DFT results

VNi6Zn5 (Cmmm)
functional: DFT-r2SCAN
R(450 nm): 57 %
R(550 nm): 63 %
R(633 nm): 63 %
R(650 nm): 63 %

La2Zn6In (P-3m1)
functional: DFT-r2SCAN
R(450 nm): 61 %
R(550 nm): 61 %
R(633 nm): 63 %
R(650 nm): 64 %

Ca4IrSn (C2/c)
functional: DFT-r2SCAN
R(450 nm): 46 %
R(550 nm): 45 %
R(633 nm): 47 %
R(650 nm): 48 %

La2Ni4ZnAs3 (P-4m2, No. 115)
functional: DFT-r2SCAN
R(450 nm): 43 %
R(550 nm): 44 %
R(633 nm): 42 %
R(650 nm): 43 %

Ag2SnBi (P4/mmm, No. 123)
functional: DFT-r2SCAN
R(450 nm): 63 %
R(550 nm): 73 %
R(633 nm): 74 %
R(650 nm): 74 %

YbFe4Ge2 (P42/mnm, No. 136)
functional: DFT-r2SCAN
R(450 nm): 45 %
R(550 nm): 49 %
R(633 nm): 54 %
R(650 nm): 54 %

Zr5TaSi4 (P4/m, No. 83)
functional: DFT-r2SCAN
R(450 nm): 45 %
R(550 nm): 48 %
R(633 nm): 51 %
R(650 nm): 51 %

MgInBi2 (P4/mmm, No. 123)
functional: r2SCAN+rVV10
R(450 nm): 70 %
R(550 nm): 69 %
R(633 nm): 72 %
R(650 nm): 72 %

VRh4Zn2In (P4/mmm, No. 123)
functional: DFT-r2SCAN
R(450 nm): 63 %
R(550 nm): 59 %
R(633 nm): 58 %
R(650 nm): 58 %

LaIrC2 (Amm2, No. 38)
functional: DFT-r2SCAN
R(450 nm): 40 %
R(550 nm): 43 %
R(633 nm): 47 %
R(650 nm): 47 %

Hf4SnTe5 (C2/m, No. 12)
functional: r2SCAN+rVV10
R(450 nm): 37 %
R(550 nm): 39 %
R(633 nm): 40 %
R(650 nm): 40 %

Li3Pd4Ge (I4/mmm, No. 139)
functional: DFT-r2SCAN
R(450 nm): 56 %
R(550 nm): 61 %
R(633 nm): 59 %
R(650 nm): 61 %

MgPd6In8 (R-3, No. 148)
functional: DFT-r2SCAN
R(450 nm): 54 %
R(550 nm): 57 %
R(633 nm): 55 %
R(650 nm): 55 %

Ba3Rh2Sn4 (C2/m, No. 12)
functional: DFT-r2SCAN
R(450 nm): 41 %
R(550 nm): 44 %
R(633 nm): 45 %
R(650 nm): 45 %

MgIr4Zn2Sn (P4/mmm, No. 123)
functional: DFT-r2SCAN
R(450 nm): 47 %
R(550 nm): 49 %
R(633 nm): 48 %
R(650 nm): 48 %

YGaGe (P3m1, No. 156)
functional: DFT-r2SCAN
R(450 nm): 49 %
R(550 nm): 47 %
R(633 nm): 49 %
R(650 nm): 49 %

LaRhPt (Imma)
functional: DFT-r2SCAN
R(450 nm): 51 %
R(550 nm): 56 %
R(633 nm): 63 %
R(650 nm): 65 %

rock-salt TaC (Fm-3m, No. 225)
functional: DFT-r2SCAN
R(450 nm): 31 %
R(550 nm): 61 %
R(633 nm): 68 %
R(650 nm): 70 %

Ag6Zn2Ga3 (R-3m, No. 166)
functional: DFT-r2SCAN
R(450 nm): 82 %
R(550 nm): 84 %
R(633 nm): 85 %
R(650 nm): 85 %

Tb3Au3Ga8 (Immm)
functional: DFT-r2SCAN
R(450 nm): 61 %
R(550 nm): 63 %
R(633 nm): 62 %
R(650 nm): 62 %

Zr6CuIn2 (P-62m, No. 189)
functional: DFT-r2SCAN
R(450 nm): 47 %
R(550 nm): 50 %
R(633 nm): 56 %
R(650 nm): 58 %

Ba3Pt2Zn9 (Immm, No. 71)
functional: DFT-r2SCAN
R(450 nm): 48 %
R(550 nm): 50 %
R(633 nm): 58 %
R(650 nm): 58 %

Ti3Al4C6 (R-3m, No. 166)
functional: DFT-r2SCAN
R(450 nm): 33 %
R(550 nm): 29 %
R(633 nm): 30 %
R(650 nm): 31 %

BaSn2Sb2 (R-3m)
functional: r2SCAN+rVV10
R(450 nm): 49 %
R(550 nm): 45 %
R(633 nm): 45 %
R(650 nm): 43 %

CsUSeS (R3m)
functional: r2SCAN+rVV10
R(450 nm): 16 %
R(550 nm): 12 %
R(633 nm): 11 %
R(650 nm): 11 %

Ta2Cr3Co (R-3m, No. 166)
functional: DFT-r2SCAN
R(450 nm): 61 %
R(550 nm): 63 %
R(633 nm): 63 %
R(650 nm): 63 %

Ba2AgGa7 (P-4m2, No. 115)
functional: DFT-r2SCAN
R(450 nm): 57 %
R(550 nm): 58 %
R(633 nm): 58 %
R(650 nm): 57 %

SrAgGe2 (P21/m, No. 11)
functional: DFT-r2SCAN
R(450 nm): 49 %
R(550 nm): 44 %
R(633 nm): 40 %
R(650 nm): 40 %

Sr3Al2Si3 (Cmcm, No. 63)
functional: DFT-r2SCAN
R(450 nm): 41 %
R(550 nm): 43 %
R(633 nm): 41 %
R(650 nm): 41 %

Ta6CrGa2 (P-62m, No. 189)
functional: DFT-r2SCAN
R(450 nm): 51 %
R(550 nm): 54 %
R(633 nm): 56 %
R(650 nm): 58 %

BaAg4Sn6 (P-6m2, No. 187)
functional: DFT-r2SCAN
R(450 nm): 70 %
R(550 nm): 72 %
R(633 nm): 73 %
R(650 nm): 74 %

PrTiGe (P4/nmm, No. 129)
functional: DFT-r2SCAN
R(450 nm): 46 %
R(550 nm): 46 %
R(633 nm): 46 %
R(650 nm): 46 %